Formula  Symmetry  Method  Calculated E_onset − Eg [eV]  Lowest photon energy with direct absorption coefficient α_dir ≥ 10 μm⁻¹ [eV]  Direct contribution to the absorption coefficient at 589 nm [per μm]  η_max of an ideal 0.5 μm thick solar cell (direct transitions only) [%]
RbKGeSe₂S  C2/m, monoclinic  r2SCAN+rVV10 shifted to the HSE06 gap  0.59  3.53  0.00  6.1